Simulation summary

* NbTi₅C₆ (space group P3̄m1): PET-MAD-S 1.6 (machine-learned potential) E_form -1.00 eV/atom
* Ti2TaW5 (space group C2/m): SevenNet-l3i5 (machine-learned potential) E_form -0.09 eV/atom
* P2/c LuTaO4(010) on P63/mmc WSe2(0001): r2SCAN+rVV10 with HSE06 band edges valence-band offset (LuTaO₄ minus WSe₂) -3.89 eV, conduction-band offset (LuTaO₄ minus WSe₂) 0.406 eV
* CaAg₅Zn₂ (space group Immm): r2SCAN CIELAB lightness 93, CIELAB a* (+ red, − green) 0.00, CIELAB b* (+ yellow, − blue) 4, metric chroma C*ab 4
* Ga₄As₃N (space group P4̄3m): r2SCAN volume per atom 19.4 A^3/atom
* CaIrP (space group I4₁md): r2SCAN calcium 3d density of states at the Fermi energy per eV per calcium atom 0.22, iridium 5d density of states at the Fermi energy per eV per iridium atom 0.59, phosphorus 3p density of states at the Fermi energy per eV per phosphorus atom 0.41
* Ir2CuZn (space group P4mm): MACE-MPA-0 (machine-learned potential) elastic stiffness constant C44 107.3 GPa, Poisson's ratio νH in the Hill approximation 0.303, aggregate compressional wave velocity VP 4.674 km/s, speed of sound (shear waves, polycrystal) 2.485 km/s, Debye temperature (elastic) 345.5 K
* La₂Rh₂Sb (space group Immm): r2SCAN Vzz(La) 8.50 ×10²¹ V/m², EFG asymmetry (La) 0.01, absolute value of the nuclear quadrupole coupling constant of lanthanum 42.3 MHz, frequency of the uppermost La NQR line 9.07 MHz, Vzz(Rh) 13.9 ×10²¹ V/m², EFG asymmetry (Rh) 0.18
* Cs₂BaNpSe₄ (space group P2/m): r2SCAN+rVV10 magnetic moment at the Np site 3.08 μB
* 1T-LiTiS₂ (space group P3̄m1): r2SCAN ε′(633 nm) 6.0, absorptive part ε2 of the complex permittivity for 633 nm light 0.77
* YCuMgSe₃ (space group Cmcm): r2SCAN shifted to the HSE06 gap refractive index along the a axis at 589 nm 3.07, refractive index along the b axis at 589 nm 3.14, refractive index along the c axis at 589 nm 2.99
* YWO₄ (space group Cmmm): r2SCAN+U (remark: with a gain too small to trust) departure from collinearity between the closest mutually rotated neighbouring moments in the spiral 33 deg
* Ba₂LaSnS₅ (space group Cmc2₁), holes: HSE06+SOC (S²σ/τ)_max at room temperature 0.16 ×10¹⁰ W/(m K² s), (S²σ/τ)_max at T = 600 K 0.067 ×10¹⁰ W/(m K² s), (S²σ/τ)_max at T = 900 K 0.13 ×10¹⁰ W/(m K² s)
* GaSe (0001) [P6̄m2] with a PtF₄ (110) [Fdd2] overlayer: r2SCAN+rVV10 separation work 0.350 J/m^2, minimum atom–atom distance between film and substrate 2.78 Å
* Cu₂CdSiSe₄ (space group Pmn2₁): r2SCAN copper 3d occupation number per atom 9.8, barycentre of the filled part of the Cu 3d band referenced to the valence band edge Ev -1.76 eV, cadmium 4d occupation number per atom 10, barycentre of the filled part of the Cd 4d band referenced to the valence band edge Ev -9.07 eV, silicon 3p occupation number per atom 2.3, selenium 4p occupation number per atom 4.8
* FeRh3Bi12 (space group R-3), double counting: fixed, bands: r2scan, kelvin: 600: r2SCAN+DMFT at 600 K with a fixed double counting, paramagnetic paramagnetic DMFT band gap 0.0 eV, largest persistent on-site moment along one axis in the paramagnetic DMFT solution 1.04 μB, largest instantaneous local magnetic moment along one axis from DMFT 1.88 μB